First-principles data

## Ti4GeC3 (space group P63/mmc, #194)
r2SCAN meta-GGA results
theoretical density: 5.30 g/cm3
energy above the convex hull of competing phases: -3 meV atom⁻¹
crystal binding energy relative to isolated atoms: 6.64 eV/atom
D(E_F): 0.31 per eV per atom

## Nb3Co5Ga (space group P63/mcm, #193)
r2SCAN meta-GGA results
theoretical density: 8.80 g/cm3
energy above the convex hull of competing phases: 47 meV atom⁻¹
crystal binding energy relative to isolated atoms: 5.25 eV/atom
D(E_F): 0.73 per eV per atom

## CsZnSb2 (space group P4/nmm, #129)
DFT (PBE) results
theoretical density: 5.17 g/cm3
energy above the convex hull of competing phases: 44 meV atom⁻¹
crystal binding energy relative to isolated atoms: 2.06 eV/atom
D(E_F): 0.35 per eV per atom

## potassium calcium carbonate fluoride (space group P-6m2, #187)
r2SCAN meta-GGA results
theoretical density: 2.64 g/cm3
energy above the convex hull of competing phases: 0 meV atom⁻¹
crystal binding energy relative to isolated atoms: 5.47 eV/atom

## ScBeCF (space group R-3m)
DFT (PBEsol) results
theoretical density: 3.30 g/cm3

## BeZn2S3 (space group P3m1, #156)
DFT (PBEsol) results
theoretical density: 3.720 g/cm3
mean nearest-neighbour (NN) spacing: 2.205 Å
cell length a: 3.670 Å
c-axis lattice parameter: 9.028 Å
mean bond length between the Be site and its 4 nearest neighbours: 2.175 Å

## antiperovskite rubidium auride oxide
r2SCAN+rVV10 results
theoretical density: 4.82 g/cm3
energy above the convex hull of competing phases: 35 meV atom⁻¹
crystal binding energy relative to isolated atoms: 2.57 eV/atom

## YAuO2 (space group P63/mmc, #194)
r2SCAN+rVV10 results
theoretical density: 8.09 g/cm3
energy above the convex hull of competing phases: 90 meV atom⁻¹
crystal binding energy relative to isolated atoms: 5.92 eV/atom